formula	space group	functional	result
C<sub>19</sub>H<sub>12</sub>N<sub>2</sub>O<sub>2</sub>	C222<sub>1</sub>, #20	r2SCAN + SOC	SOC-corrected r2SCAN band gap 2.90 eV
RhZnCsF<sub>6</sub>	Imma, #74	r2SCAN meta-GGA	energy above the convex hull 0.0 meV atom⁻¹; cohesive energy E<sub>c</sub> 3.85 eV atom⁻¹; volumetric mass density 4.84 g/cc